formula & space group & method & result \\
\hline
tetragonal scandium tantalate & P$\bar{4}$m2, tetragonal & PBE & unit-cell volume 64.17 Å³; number of formula units Z 1 \\
hexagonal LiSr$_2$CuAs$_2$ & P$\bar{6}$m2, hexagonal & PBEsol & unit cell volume (Z = 1) 133.6 Å³ \\
tetragonal LaYPd$_6$ & P4/mmm, tetragonal & r2SCAN & volume of the unit cell 142.8 Å³; number of atoms in the cell 8 \\
tetragonal Lu$_2$Fe$_2$O$_3$Se$_2$ & I4/mmm, tetragonal & PBEsol & unit-cell volume (18 atoms) 262.7 Å³ \\
CoAuSn6 & R-3 & r2SCAN & unit cell volume (hexagonal axes) 576.1 Å³; number of formula units Z 3 \\
Nb$_2$CGe MAX phase & - & SevenNet-0 (machine-learned potential) & unit-cell volume 116.9 Å³; number of formula units Z 2 \\
tetragonal CaNiBN & P4/nmm, tetragonal & r2SCAN & unit-cell volume (Z = 2) 93.71 Å³; volume per atom 11.71 Å³ \\
cubic BaBiScHfO$_6$ & F$\bar{4}$3m, cubic & r2SCAN & cell volume 559.2 Å³; number of atoms in the cell 40; volume per atom 13.98 Å³ \\
tetragonal ZrNbSn & I4/mmm, tetragonal & PBEsol & unit cell volume 247.5 Å³; number of formula units Z 4 \\
tetragonal Cs$_3$Ag$_2$Cl$_3$IBr & I$\bar{4}$m2, tetragonal & PBEsol & volume of the conventional unit cell 745.1 Å³; number of formula units Z 2 \\
trigonal GeSb$_4$Se$_4$ & P$\bar{3}$m1, trigonal & r²SCANh & unit cell volume (9 atoms) 259.9 Å³; volume per atom 28.88 Å³ \\
AgVGe & P4/nmm & PBEsol & cell volume 94.22 Å³; number of atoms in the cell 6; volume per atom 15.70 Å³ \\
monoclinic BaZn$_2$(AsO$_4$)$_2$ & P2$_1$/c, monoclinic & r2SCAN & unit cell volume 832.5 Å³; number of atoms in the cell 52; volume per atom 16.01 Å³ \\
monoclinic Ba$_2$AlTe$_4$ & P2$_1$/m, monoclinic & rev-vdW-DF2 & conventional cell volume 520.0 Å³; number of formula units Z 2; volume per atom 37.14 Å³ \\
orthorhombic BAlAsSb & Pmm2, orthorhombic & PBEsol & unit cell volume 82.43 Å³; number of atoms in the cell 4; volume per atom 20.61 Å³ \\
B1 Mo1 O3 & C2/c, monoclinic & r²SCAN+U & unit-cell volume 364.4 Å³; number of atoms in the cell 40; volume per atom 9.110 Å³ \\
tetragonal TiNbN$_2$ & P4/mmm, tetragonal & r²SCAN+rVV10 & cell volume (4 atoms) 40.40 Å³ \\
tetragonal ScPt$_2$Au & P4/mmm, tetragonal & vdW-DF3-opt2 & conventional cell volume 65.01 Å³; number of formula units Z 1 \\
Ca9Nb7O24 & P-1 & r2SCAN & volume of the conventional unit cell 496.8 Å³; number of atoms in the cell 40 \\
SrPbTi2O6 & Amm2 & HSEsol & volume of the conventional unit cell (20 atoms) 238.0 Å³; volume per atom 11.90 Å³ \\
B2PSb & P3m1 & rSCAN & unit cell volume (4 atoms) 59.09 Å³ \\
wurtzite aluminum arsenide & - & PBEsol & unit cell volume (Z = 2) 91.35 Å³ \\
monoclinic Ag$_2$S$_3$Mo$_3$O$_{16}$ & C2, monoclinic & r2SCAN & volume of the conventional unit cell (48 atoms) 678.5 Å³ \\
monoclinic AgH$_4$C$_2$N$_3$Te$_2$ & P2$_1$/c, monoclinic & r²SCAN+D3(BJ) & volume of the unit cell (Z = 4) 751.1 Å³ \\